Computed values

With r2SCAN, we obtain for RaC4O4 (I41/a) a magnetic moment of 0.00 Bohr magnetons per atom.
With r2SCAN, we obtain for Rh4PbBiSb2 (Pm) a magnetic moment of 0.00 Bohr magnetons per atom.
With r2SCAN, we obtain for KNaS (Pnma) a magnetic moment of 0.00 Bohr magnetons per atom.
Calculations on Rb$_2$Pb$_2$Si$_4$O$_{11}$ (P$\bar{1}$) with r2SCAN yield a magnetic moment of 0.00 Bohr magnetons per atom.
Calculations on AuTe2I (Pmma) with PBE yield a magnetic moment of 0.00 Bohr magnetons per atom.
With r²SCAN+rVV10, we obtain for Sr3CaS4 (R-3m) a magnetic moment of 0.00 Bohr magnetons per atom.
With r²SCAN+rVV10, we obtain for CsAlGeTe3 (Cmcm) a magnetic moment of 0.00 Bohr magnetons per atom.
Calculations on Rb$_2$Ti$_2$O$_5$ (C2/m) with r2SCAN yield a magnetic moment of 0.00 Bohr magnetons per atom.
With PBE, we obtain for Mn$_2$NCl (P3m1) (under biaxial strain of -1.2% in the (0001) plane) a magnetic moment of 0.91 Bohr magnetons per atom.
Calculations on TiRh$_2$ (Pnma) with r2SCAN yield a magnetic moment of 0.00 Bohr magnetons per atom.
Calculations on Ca$_3$PF$_3$ (Pm$\bar{3}$m) with r²SCAN+rVV10 yield a magnetic moment of 0.00 Bohr magnetons per atom.
Calculations on CaMg$_2$CdS$_4$ (Pmn2$_1$) with r2SCAN yield a magnetic moment of 0.00 Bohr magnetons per atom.
With r2SCAN, we obtain for CsCr$_5$S$_8$ (C2/m) a magnetic moment of 0.00 Bohr magnetons per atom.
Calculations on Pd$_2$Cu$_3$Hg$_4$In (P4/mmm) with r2SCAN yield a magnetic moment of 0.00 Bohr magnetons per atom.
With r2SCAN, we obtain for Sc$_2$Te$_4$O$_{11}$ (C2/c) a magnetic moment of 0.00 Bohr magnetons per atom.
Calculations on VSiF6 (P-31c) with r²SCAN+U (remark: the magnetic order is undecided) yield a magnetic moment of 0.38 Bohr magnetons per atom.
Calculations on ordered MgIn$_{0.5}$Ga$_{0.5}$ (Pmmm) with r2SCAN yield a magnetic moment of 0.00 Bohr magnetons per atom.
Calculations on NaOH (Cmc2$_1$) with r2SCAN yield a magnetic moment of 0.00 Bohr magnetons per atom.
With r2SCAN, we obtain for Ca$_3$Ag$_3$Sb$_2$P (P$\bar{6}$2m) a magnetic moment of 0.00 Bohr magnetons per atom.
Calculations on ScFePtGa7 (I4mm) with r2SCAN yield a magnetic moment of 0.00 Bohr magnetons per atom.
With r²SCAN+rVV10, we obtain for Cs$_2$RuONI$_5$ (Pnma) a magnetic moment of 0.00 Bohr magnetons per atom.
With PBEsol, we obtain for CaLaH$_5$ (R3m) a magnetic moment of 0.00 Bohr magnetons per atom.
Calculations on Ba$_2$LaOsO$_6$ (R$\bar{3}$) with r2SCAN yield a magnetic moment of 0.00 Bohr magnetons per atom.
Calculations on Ir$_9$In$_5$B$_4$ (P$\bar{6}$2m) with PBE yield a magnetic moment of 0.00 Bohr magnetons per atom.